Computed values

compound, symmetry, functional, result
WS3 (tungsten(VI) sulfide), "Pmma, #51", PET-OMAD-S (machine-learned potential), volume of the conventional unit cell (Z = 2) 228.0 Å³
Al5Co2Ir2Rh, "P4/mmm, #123", TM, volume of the conventional unit cell 124.9 Å³; number of atoms in the cell 10